## tetragonal KIn3As2Te2 (P-4m2)
r2SCAN meta-GGA results
unit-cell volume (8 atoms): 284.1 Å³
volume per atom: 35.51 Å³

## tetragonal BaLaCuO2(BO3) (P4bm)
r2SCAN meta-GGA results
cell volume V: 233.6 Å³
number of formula units Z: 2
volume per atom: 12.98 Å³

## tetragonal LuYSc2O6 (P4/mmm)
r2SCAN meta-GGA results
volume of the unit cell (10 atoms): 125.6 Å³
volume per atom: 12.56 Å³

## orthorhombic ordered Na2MgSe0.5S1.5 (Pmm2)
r2SCAN meta-GGA results
volume of the conventional unit cell: 253.2 Å³
number of atoms in the cell: 10

## monoclinic Mg2Rh2Ga3 (C2/m)
GGA-PBEsol results
unit cell volume (14 atoms): 230.0 Å³
volume per atom: 16.43 Å³

## orthorhombic LiZr2NiIn (Cmmm)
MACE-MPA-0 (machine-learned potential) results
unit cell volume (20 atoms): 373.2 Å³
volume per atom: 18.66 Å³

## rutile SnO2 (P42/mnm)
GGA-PBEsol results
unit cell volume: 73.06 Å³
number of formula units Z: 2

## monoclinic BiRuTaO7 (P21/c)
r2SCAN+rVV10 results
unit cell volume (Z = 4): 503.6 Å³

## orthorhombic LaIr2Ge7 (Cmmm)
r2SCAN meta-GGA results
unit cell volume: 1602 Å³
number of atoms in the cell: 80
volume per atom: 20.02 Å³

## rhombohedral CoSi (R-3m)
r2SCAN meta-GGA results
unit cell volume (hexagonal axes, 12 atoms): 143.0 Å³
volume per atom: 11.92 Å³

## tetragonal SnF2
GGA-PBEsol results
volume of the conventional unit cell: 208.8 Å³
number of formula units Z: 4

## Pd4GeSb (Pnma)
r2SCAN meta-GGA results
cell volume V (Z = 4): 391.9 Å³

## Mg3PbH2 (Cmcm)
GGA-PBEsol results
cell volume V (24 atoms): 383.6 Å³

## orthorhombic Mn2Pd3Ni3 (Pmmm)
HISS results
remark: doubtful: it relaxed to a cell whose proportions differ from the given one's by over 8%
unit cell volume: 113.4 Å³
number of atoms in the cell: 8

## orthorhombic Cs4Mg3F10 (Cmce)
r2SCAN meta-GGA results
unit cell volume (68 atoms): 1216 Å³

## trigonal BaMgHg2Al2 (P-3m1)
r2SCAN-L results
volume of the unit cell (6 atoms): 150.6 Å³

## cubic Li3N (Pm-3m)
PET-OMAD-S (machine-learned potential) results
volume of the conventional unit cell: 57.05 Å³
number of atoms in the cell: 4

## RhCu2 (P-3m1)
r2SCAN+rVV10 results
cell volume V (Z = 1): 36.81 Å³

## tetragonal SrAl2SnO6 (I-42m)
GGA-PBEsol results
cell volume V: 206.5 Å³
number of atoms in the cell: 20
volume per atom: 10.32 Å³

## LiSb3Te2 (P-3m1)
GGA-PBEsol results
cell volume: 166.6 Å³
number of atoms in the cell: 6

## MnRh2Ni6 (C2/m)
GGA-PBEsol results
unit-cell volume: 203.1 Å³
number of atoms in the cell: 18
volume per atom: 11.28 Å³

## WCrO6 (P4/mmm)
GGA-PBEsol results
unit-cell volume: 101.8 Å³
number of atoms in the cell: 8

## tetragonal Ta4C5 (I4/m)
GGA-PBE results
conventional cell volume: 218.4 Å³
number of atoms in the cell: 18
volume per atom: 12.13 Å³

## monoclinic Cs2AcUS4 (P2/m)
r2SCAN+rVV10 results
cell volume V: 260.6 Å³
number of formula units Z: 1
volume per atom: 32.58 Å³

## trigonal AlSiTe3 (P-31m)
r2SCAN meta-GGA results
cell volume V (Z = 2): 306.0 Å³
volume per atom: 30.60 Å³

## rhombohedral BaAg2Sn (R-3m)
r2SCAN meta-GGA results
volume of the unit cell (hexagonal axes): 343.1 Å³
number of formula units Z: 3

## Mn2CoS3O3 (Cm)
r2SCAN+rVV10 results
unit cell volume: 242.0 Å³
number of formula units Z: 2
volume per atom: 13.44 Å³

## cubic RuPb2TaO6 (Fm-3m)
GGA-PBE results
conventional cell volume (Z = 4): 525.1 Å³

## ZrZnGa (C2/m)
GGA-PBEsol results
unit-cell volume: 200.1 Å³
number of formula units Z: 4

## rock-salt ScN
r2SCAN meta-GGA results
conventional cell volume (Z = 4): 90.96 Å³

## Cs2ClBr (Fm-3m)
GGA-PBEsol results
unit cell volume: 578.5 Å³
number of formula units Z: 4

## orthorhombic WRu6Al5 (Cmmm)
HSEsol results
unit cell volume (Z = 2): 315.8 Å³